{"formula": "MgV2O4", "sg": "I41/a", "xc": "hybrid DFT (HSE06)", "clamped-ion dielectric permittivity ε(∞)": 4.16, "refractive index (RI)": 2.04, "double refraction": 0.059, "optical reflectivity at photon energies below Eg": 0.117, "electronic polarisability [Å³ per formula unit]": 9.16}
{"formula": "MoMg3O6", "sg": "R-3, no. 148", "xc": "DFT (r2SCAN)", "clamped-ion dielectric permittivity ε(∞)": 4.29, "ε0 − ε∞": 22.8, "refractive index (RI)": 2.07, "double refraction": 0.048, "optical reflectivity at photon energies below Eg": 0.122, "electronic polarisability [Å³ per formula unit]": 13.5}